DFT-PBEsol predicts that Sc3CAs (Cmcm) has a cell volume V of 335.4 Å³ and a number of atoms in the cell of 20.

DFT (r2SCAN) gives In6Se5 (C2/m) a cell volume V (Z = 2) of 582.6 Å³.

DFT (r2SCAN) predicts that Li2Mg2PdAuGa2 (P-4m2) has a cell volume V of 123.8 Å³ and a number of formula units Z of 1.

vdW-DF-C09 gives PtSn4 (Ccce) a cell volume V (Z = 4) of 484.5 Å³ and a volume per atom of 24.22 Å³.